First-principles data

Ni3Fe3Sb2As (P-6, hexagonal) by SevenNet-0 (machine-learned potential) (remark: not the ground state) -> max. Γ phonon freq. (computed cell) 284.8 cm⁻¹
GaKC (P63/mmc, hexagonal) by DFT (PBEsol) (remark: doubtful: differences from other cells or methods may come from unequal k-meshes, smearings or other settings) -> max. Γ phonon freq. (computed cell) 669.6 cm⁻¹
CuBa2O2Cl (R-3m, rhombohedral) by r2SCAN meta-GGA -> max. Γ phonon freq. (computed cell) 646.2 cm⁻¹
AlSc2GaN4 (Cm, monoclinic) by HSE06 hybrid DFT -> max. Γ phonon freq. (computed cell) 719.1 cm⁻¹, mixing enthalpy with respect to C2/m GaAl3N4 and C2/m GaSc3N4 57.05 meV per atom
K2Cs2SSe (R3m, rhombohedral) by r2SCAN meta-GGA -> max. Γ phonon freq. (computed cell) 169.6 cm⁻¹, mixing enthalpy with respect to R-3m Cs4SSe and R-3m K4SSe 45.61 meV per atom
Tl3AsO4 (P63) by DFT (PBEsol) -> max. Γ phonon freq. (computed cell) 772.0 cm⁻¹
Cd6SeS3Te2 (C2) by HSE06 hybrid DFT -> max. Γ phonon freq. (computed cell) 264.7 cm⁻¹, mixing enthalpy with respect to I-4m2 Cd3Se2Te and I-4m2 Cd3S2Te 1.298 meV per atom
PbSr2O4 (Cmce, orthorhombic) by r2SCAN meta-GGA -> max. Γ phonon freq. (computed cell) 643.2 cm⁻¹